formula	symmetry	system	functional	remark	relative energy vs. Cmm2 ordering [meV/atom]
Ga2In2P3As	Cmm2	P1 order	optB88-vdW	doubtful: it includes the strain energy of another functional's geometry	2.063